DFT results

| compound | symmetry | functional | hull distance [meV/atom] | cohesive energy [eV atom⁻¹] | total DOS at the Fermi energy [per eV per atom] | band-structure Sommerfeld coefficient γ_band [mJ/(mol K²)] | D_calc [g cm⁻³] |
|---|---|---|---|---|---|---|---|
| InZn8Pd4 | No. 25 | r2SCAN | 88 | 2.70 | 0.34 | 10.4 | 8.96 |